Calculated properties

- ordered Hf0.5Zr0.5S1.25Te0.75 in Pm, No. 6: r2SCAN+D3(BJ) volume of the unit cell (12 atoms) 312.1 Å³
- Ba6AlSnSb in P-6: PET-OMat-S (machine-learned potential) unit cell volume 399.7 Å³, number of atoms in the cell 9
- MgAgGaS3 in Cm: PBEsol cell volume V 258.4 Å³, number of atoms in the cell 12
- TiPdCuIn in F-43m, No. 216: r2SCAN volume of the unit cell 252.1 Å³, number of atoms in the cell 16
- wolframite indium orthoniobate: r2SCAN unit cell volume (12 atoms) 145.2 Å³
- α-Ti3Au: PBEsol unit-cell volume (Z = 1) 65.04 Å³
- ZrSiO4 in Cmmm: r2SCAN unit cell volume 123.7 Å³, number of atoms in the cell 12
- BaLaBi2Sb2 in Cm, No. 8: PBE unit cell volume 432.4 Å³, number of atoms in the cell 12, volume per atom 36.03 Å³
- Co2Cu4AgMg in Pmm2, No. 25: MACE-MPA-0 (machine-learned potential) volume of the unit cell (Z = 1) 106.1 Å³
- LiRuIn2 in Fm-3m: LDA unit cell volume 256.2 Å³, number of formula units Z 4
- monoclinic zirconium oxide: rigid-ion Morse (force field) unit cell volume 141.6 Å³, number of formula units Z 4
- ReIrB2 in Imm2: r2SCAN unit cell volume (8 atoms) 84.24 Å³, volume per atom 10.53 Å³
- ordered Ca3Sn0.5Ge0.5O in Pmma, No. 51: r2SCAN unit cell volume 434.5 Å³, number of atoms in the cell 20, volume per atom 21.73 Å³
- CrB-type ScSi in Cmcm: r2SCAN unit cell volume (8 atoms) 144.6 Å³
- AuCo2AlO4 in C2/m, No. 12: PBEsol cell volume (16 atoms) 165.1 Å³, volume per atom 10.32 Å³
- SrAu3Sn2 in C2/m: PBEsol unit cell volume (Z = 4) 539.9 Å³
- BaSrMgAs2 in Cmc21, No. 36: r2SCAN conventional cell volume 611.8 Å³, number of atoms in the cell 20
- CoNi3 in I4/mmm, No. 139: optB86b-vdW conventional cell volume (Z = 2) 84.73 Å³
- MgCdZnO3 in P3m1, No. 156: MACE-MPA-0 (machine-learned potential) cell volume 82.59 Å³, number of atoms in the cell 6, volume per atom 13.77 Å³
- CrVTe4 in P2/m, No. 10: LDA unit cell volume (Z = 1) 144.3 Å³
- Hg2AgF3 in P-3m1: PBE volume of the conventional unit cell (Z = 1) 95.99 Å³
- SrCoGa6 in P4/mmm, No. 123: r2SCAN unit cell volume (8 atoms) 145.8 Å³, volume per atom 18.23 Å³
- LiAg3O2 in Pn-3m, No. 224: MS-PBEl unit cell volume (Z = 2) 177.7 Å³, volume per atom 14.81 Å³
- C18H17BrO4 in P-1, No. 2: r2SCAN+rVV10 cell volume V 761.6 Å³, number of formula units Z 2